Formula, Symmetry, Case, Functional, Remark, Result
ScOCl, -, "Br_Cl defect in a sheet, 1 in 8", HSE06, -, calculated width of the largest electronic gap close to E_F 5.463 eV; calculated occupied-unoccupied gap 5.463 eV
Y3SbO3, C2/m, free carriers (electrons), r2SCAN+SOC, "The undoped crystal's own electrons and holes change the coefficient by 10 μV/K or more up to 10¹⁹ per cm³ at 600 K and up to 10²⁰ at 900 K, and the second set's often at heavier doping and lower temperature too. Those values, of which some even have their sign reversed, hang on the gap, and on giving electrons and holes the same relaxation time. r2SCAN usually makes a gap too narrow. HSE06 gives these bands a gap of 0.95 eV", Seebeck coefficient α for a doping density of 1e+18/cm³ at 300 K -707 μV K⁻¹; Seebeck coefficient α for a doping density of 1e+19/cm³ at 300 K -508 μV K⁻¹; Seebeck coefficient α for a doping density of 1e+20/cm³ at 300 K -310 μV K⁻¹; Seebeck coefficient α for a doping density of 1e+21/cm³ at 300 K -114 μV K⁻¹
U4Ir4GaSn, P4/m, -, r2SCAN, -, magnetic moment per atom 0.67 μ_B/atom
Y2NiGaGe5, Amm2, -, r2SCAN, -, interband part of Im ε(ω) at a photon energy of 3 eV 15; interband part of Im ε(ω) at a photon energy of 5 eV 9.5